{"compound": "BiLaPt₁₀", "space_group": "Pmmm", "method": "r2SCAN meta-GGA", "formation energy from the elements [eV atom⁻¹]": -0.4}
{"compound": "ceria (CeO2)", "space_group": "Fm-3m", "system": "Tm on Ce's site", "method": "r2SCAN with HSE06 band edges", "remark": "further charges may be stable; 4f levels left out", "(+2/+1) CTL above the VBM [eV]": 0.89, "(+2/+1) CTL below the CBM [eV]": 2.63, "(+1/-1) CTL above the VBM [eV]": 0.97, "(+1/-1) CTL below the CBM [eV]": 2.54}
{"compound": "RbTmO2", "space_group": "R-3m", "system": "interstitial Tm", "method": "r2SCAN with HSE06 band edges", "remark": "further charges may be stable", "luminescence band width at 300 K for capture of a hole by the defect with charge +1 [eV]": 0.46}
{"compound": "AgCl₆RbSe", "space_group": "P312", "method": "r2SCAN+rVV10 shifted to the HSE06 gap", "static index of refraction (electronic only)": 1.98, "optical dielectric constant": 3.93, "n(589 nm)": 2.09, "zero-frequency electronic birefringence Δn(0)": 0.068, "optical anisotropy Δn (589 nm)": 0.103, "Abbe value": 11}